Computed values

trigonal TiCoNi (P-3m1) | DFT-r2SCAN | field gradient Vzz (Ti) 2.17 ×10²¹ V/m² | field gradient's asymmetry (Ti) 0.00 | quadrupole coupling size (Ti) 12.9 MHz | highest NQR line (Ti) 2.77 MHz | field gradient Vzz (Co) 6.74 ×10²¹ V/m² | field gradient's asymmetry (Co) 0.00